First-principles data

formula	symmetry	theory	result
In6CN2	C2/m	GGA-PBEsol	volume of the unit cell 307.1 Å³; number of formula units Z 2; volume per atom 17.06 Å³
Ag5Na7Sb4O16	P2	GGA-PBEsol	volume of the unit cell (Z = 1) 420.3 Å³
TiLi2TeO6	R3	MACE-MPA-0+D3(BJ) (machine-learned potential)	volume of the unit cell (hexagonal axes, Z = 3) 301.1 Å³
HfSiO4	P2	GGA-PBEsol	volume of the unit cell (Z = 3) 333.9 Å³